DFT results

V₅Al₂C₃ (vanadium aluminum carbide) (R-3m) by DFT-r2SCAN → magnetic moment 0.00 μB/formula unit